Q: What does r2SCAN meta-GGA give for a Hf<sub>4</sub>Al<sub>3</sub>(10-10) slab (space group P6/mmm, No. 191) (remark: on the Hf2Al side of (10−10), with the saddle 0.47 eV below the gas)?
A: The r2SCAN E<sub>act</sub> for surface dissociation of H<sub>2</sub> (gas-phase initial state) is 0 eV.